Computed values

formula	symmetry	method	result
Lu5Ag2Sb	I4/mcm	r2SCAN+rVV10	unit cell volume (Z = 4) 778.2 Å³
W10CuAg	Immm	EAM (force field)	unit cell volume (Z = 2) 384.0 Å³
BaZnSi3	I4mm	PBEsol	unit cell volume (Z = 2) 198.3 Å³; volume per atom 19.83 Å³
LiTlCl2	Cmcm	PBEsol	unit cell volume 396.3 Å³; number of formula units Z 4
NbCu3	Pm-3m	SevenNet-0 (machine-learned potential)	unit cell volume 53.95 Å³; number of formula units Z 1
Mg4SSe2Te	Pmm2	HISS	unit cell volume 214.8 Å³; number of formula units Z 1; volume per atom 26.85 Å³
MoCo4Ga3	P4/mmm	r2SCAN	unit cell volume 94.16 Å³; number of atoms in the cell 8
GeNbS4	C2/m	r2SCAN	unit cell volume 986.9 Å³; number of formula units Z 8
Mg2YAu2	I4/mmm	MACE-MPA-0 (machine-learned potential)	unit cell volume 216.9 Å³; number of atoms in the cell 10
PtTiCuAl	P4_2/mmc	r2SCAN	unit cell volume 113.1 Å³; number of atoms in the cell 8
strontium zirconium oxide	R3m	PET-MAD-S 1.6+D3(BJ) (machine-learned potential)	unit cell volume (hexagonal axes, 15 atoms) 212.6 Å³
Ga4Al2Sb2PN3	Pm	PBEsol	unit cell volume (12 atoms) 218.3 Å³
CdGaAlSTe3	P1	r2SCAN	unit cell volume (Z = 1) 213.2 Å³
LaZr2Sn	Cmcm	PET-OMat-S (machine-learned potential)	unit cell volume 445.7 Å³; number of formula units Z 4
Ti2Nb2VN5	P3m1	r2SCAN	unit cell volume (Z = 1) 99.45 Å³; volume per atom 9.945 Å³
RaThBr6	C2/c	r2SCAN+rVV10	unit cell volume 1194 Å³; number of formula units Z 4
ordered HgS0.4Se0.2Te0.4	R3m	r2SCAN+D3(BJ)-ATM	unit cell volume (hexagonal axes, 30 atoms) 899.3 Å³; volume per atom 29.98 Å³
MnP-type nickel monosilicide	-	PET-OMat-S (machine-learned potential)	unit cell volume 96.94 Å³; number of atoms in the cell 8
BiVAl2O6	R3	PET-OMat-S (machine-learned potential)	unit cell volume (hexagonal axes, 30 atoms) 318.8 Å³
MoSSe	Pnnm	rVV10	unit cell volume (Z = 4) 239.4 Å³
BaO3	Aea2	SevenNet-0+D3(BJ) (machine-learned potential)	unit cell volume (Z = 4) 272.6 Å³; volume per atom 17.03 Å³
potassium metathiosilicate	C2/m	SG4	unit cell volume 652.7 Å³; number of formula units Z 4
Ba2H3I	P-3m1	PBEsol	unit cell volume (Z = 1) 134.5 Å³
C5H4CuN3O	Pnma	r2SCAN+rVV10	unit cell volume 583.5 Å³; number of atoms in the cell 56; volume per atom 10.42 Å³